Computed values

CsClO3 (R3m) by r2SCAN => electron DOS effective mass 2.5 m0, electron effective density of states (Nc) at room temperature 1e+20 cm^-3, E_CB2 − E_CB1 0.00 eV, effective mass of a hole (m*_h) 4.1 m0, effective hole mass for density of states calculations 4.3 m0, effective valence band density of states (300 K) 2.3e+20 cm^-3
BaSrAuGeSi2 (Fmmm) by r2SCAN => bare intraband plasma frequency ħω_p 1.62 eV, minimum unscreened ħω_p over polarizations 1.24 eV, lowest volume plasmon energy E_p 12.02 eV, absorptance averaged over the solar spectrum in the opaque limit 57 %, visible transmittance T_vis at a film thickness of 10 nm 29 %, spectral width of the hyperbolic regime 0.00 eV
4H-SiC (P63mc), Be substituting for C, site 2a at 0 0 0.19 by HSE06 (remark: further charges may be stable) => (0/-) thermodynamic transition level above the valence band edge 1.70 eV, (0/-) thermodynamic transition level below the conduction band edge 1.44 eV, (-/2-) thermodynamic transition level above the valence band edge 2.25 eV, (-/2-) thermodynamic transition level below the conduction band edge 0.89 eV [experimental value: SiC (6H, P63mc): defect level above the valence band = 420 meV (for Be, 300 to 1000 K, acceptor, Hall data), defect level above the valence band = 600 meV (for Be, 300 to 1000 K, acceptor, second of two levels, Hall data); SiC (phase not stated): defect level above the valence band = 0.42 eV (for Be, Hall mobility, acceptor, one of two levels of double acceptor, simplified analysis, Hall measurements)]
ordered Ba0.5Sr0.5RhGe (P4mm) by r²SCAN+rVV10 => Bader partial charge averaged over Ba sites 1.05 e, Bader partial charge averaged over Sr sites 1.14 e, Bader partial charge averaged over Rh sites -0.61 e, Bader partial charge averaged over Ge sites -0.48 e